DFT results

strontium (Sr) (space group Fm-3m)
functional: PBE
unit cell volume: 219.4 Å³
number of atoms in the cell: 4
volume per atom: 54.85 Å³

Y2SbTe (space group C2/m)
functional: OFR2
cell volume V (8 atoms): 228.6 Å³
volume per atom: 28.58 Å³

Ba2ScSnO6 (space group Fm-3m)
functional: SevenNet-l3i5 (machine-learned potential)
cell volume (40 atoms): 595.7 Å³
volume per atom: 14.89 Å³

ZnAu4Ba2Ge3 (space group P-4m2)
functional: r2SCAN
unit-cell volume (Z = 1): 226.1 Å³

AlTh2H4 (space group I4/mcm)
functional: MACE-MPA-0 (machine-learned potential)
cell volume V (Z = 4): 378.6 Å³

AgLaMg2 (space group F-43m)
functional: HSE06
unit cell volume: 395.8 Å³
number of formula units Z: 4

lanthanum tantalate (LaTaO4) (space group I-4m2)
functional: AM05
cell volume (Z = 2): 192.5 Å³
volume per atom: 16.04 Å³

YLi2NaP2 (space group P-3m1)
functional: PET-OMat-S+D3(BJ) (machine-learned potential)
volume of the unit cell (Z = 1): 99.52 Å³

PtMnZn37HgTe40 (space group Pm)
functional: r²SCAN+rVV10
cell volume: 2262 Å³
number of atoms in the cell: 80
volume per atom: 28.28 Å³

BaOBr (space group C2/m)
functional: rVV10
conventional cell volume (12 atoms): 311.3 Å³

Mg6N2PSb (space group P4/mmm)
functional: SevenNet-0 (machine-learned potential)
unit-cell volume: 156.7 Å³
number of atoms in the cell: 10
volume per atom: 15.67 Å³

In7PAs4Sb2 (space group R3m)
functional: r2SCAN
unit-cell volume (hexagonal axes, 42 atoms): 1258 Å³

Nb3SrBa2O9 (space group P-3m1)
functional: MACE-MPA-0 (machine-learned potential)
cell volume V (15 atoms): 210.8 Å³

Sn2Ir (space group Fm-3m)
functional: r2SCAN
cell volume V (12 atoms): 258.5 Å³
volume per atom: 21.54 Å³

Cs2Zr2O5 (space group P-6m2)
functional: r2SCAN
volume of the unit cell (Z = 2): 372.4 Å³

Pb4InZr27Ba4 (space group Cmm2)
functional: r2SCAN
cell volume V: 2040 Å³
number of formula units Z: 2
volume per atom: 28.34 Å³

beta-lanthanum
functional: r2SCAN
unit-cell volume (4 atoms): 147.7 Å³

zirconium germanate (ZrGeO4) (space group I41/amd)
functional: PET-OMAD-S (machine-learned potential)
cell volume V (24 atoms): 281.0 Å³

Y2Na2S2TeSe (space group Amm2)
functional: LDA
cell volume V: 377.5 Å³
number of formula units Z: 2

Zn5CaO6 (space group C222)
functional: r2SCAN
unit cell volume (24 atoms): 301.5 Å³

LaCaSi2 (space group Pmc21)
functional: MACE-MPA-0 (machine-learned potential)
unit-cell volume: 196.2 Å³
number of formula units Z: 2

ScNiGa (space group Imma)
functional: PBEsol
conventional cell volume: 177.2 Å³
number of formula units Z: 4

Lu6As2Sb3Bi (space group C2/m)
functional: r2SCAN
volume of the unit cell (24 atoms): 639.4 Å³

Zn6Te5Se (space group C2/m)
functional: r²SCAN+SOC
cell volume V (24 atoms): 547.5 Å³
volume per atom: 22.81 Å³